First-principles data

crystal & theory & remark & vacuum WF of the gate electrode with the dielectric removed [eV] & unrelaxed work of adhesion [J/m2] \\
\hline
Mo$_3$Al on an amorphous ZrO$_2$ substrate & r²SCAN & a learned potential made the glass & 4.09 & 2.46 \\
crystalline MoNb on an amorphous Al$_2$O$_3$ substrate, with 7 O/nm² at the interface & r²SCAN & a learned potential made the glass & 4.959 & 1.825 \\